Task: estimate the r2SCAN result for Fe2Rh6Pt in C2/m, no. 12.
Answer: DOS at EF with SOC 0.92 per eV per atom and cohesive energy including spin-orbit coupling 5.20 eV per atom

Task: estimate the r²SCAN+rVV10 result for BiIn2S4 in Imma, no. 74.
Answer: DOS at EF with SOC 0.30 per eV per atom